1. Sc2Ti3N4 (No. 164): DFT-r2SCAN cell length a 3.071 angstrom, c 12.44 angstrom, crystal density 4.735 g/cm³, average nearest-neighbor distance ⟨dNN⟩ 2.140 angstrom, distance from titanium to the closest atom in its first coordination shell 2.103 angstrom, longest center-to-vertex distance in the Ti coordination polyhedron 2.131 angstrom
2. CuAlTe2 (Pm): HSE06 + spin-orbit coupling Seebeck coefficient S of the undoped material at 900 K -100 uV/K
3. InSnTe3 (No. 162): DFT (LDA) incompressibility 26 GPa
4. Al11O15N (P1), N vacancy: r²SCAN with HSE06 band edges (remark: further charges may be stable) E_ZPL (electron capture, initial charge +2) 4.24 eV, lattice relaxation energy for electron capture by the +2 charge state 1.45 eV, mean phonon energy of the q → q − 1 electron-capture transition with q = +2 72 meV, lower-bound estimate of the Huang–Rhys parameter S for electron trapping in charge state +2 20.2, configuration-coordinate crossing-point barrier for electron capture by the +2 charge state 1.34 eV, PL peak position for radiative electron capture by the +2 charge state 2.79 eV
5. Ti3AgC (No. 63): DFT-r2SCAN spectral extent of optical hyperbolicity 0.00 eV, mean interband ε″ (800–2500 nm) 36
6. ordered GeSe1.5S0.5 (No. 8): r²SCAN + spin-orbit coupling Seebeck coefficient S of the undoped material at 900 K -488 uV/K
7. KBi4F13 (I-4): DFT-r2SCAN energy above the ground-state hull 0.0 meV per atom, cohesive energy of the solid 3.88 eV per atom, crystal density 7.18 g/cm³, formation energy with SOC -2.554 eV per atom
8. BaRh6SiSb3 (No. 187): DFT-r2SCAN imaginary dielectric function ε2 (interband only) at 0.5 eV 40, imaginary dielectric function ε2 (interband only) at 0.75 eV 32, imaginary dielectric function ε2 (interband only) at 1 eV 23, imaginary dielectric function ε2 (interband only) at 1.25 eV 24, imaginary dielectric function ε2 (interband only) at 1.5 eV 27, imaginary dielectric function ε2 (interband only) at 2 eV 21
9. ordered Ca0.25Sr0.75S (No. 123), ε_biax = +1.5% in the (100) plane: CHGNet 0.3.0 (machine-learned potential) ΔE vs. the undeformed cell 2.320 meV per atom, average in-plane normal stress (+ tensile, − compressive) 0.891 GPa
10. ilmenite cobalt(II) titanate: vdW-DF3-opt2 heat of formation -2.27 eV per atom [expt.: formation enthalpy = -1207 kJ/mol, or -2.5027 eV/atom (298 K)]
11. KNbO3/Ba0.5Pb0.5Hf0.25Ti0.75O3 heterojunction grown on KNbO3(001): a dielectric-dependent hybrid + spin-orbit coupling (remark: this method failed a lab check: barrier for electrons) CBO (second layer relative to the first layer) 0.498 eV
12. CuCd2GaTe4 (I-4): DFT-r2SCAN cell volume per atom 31.0 Å³/atom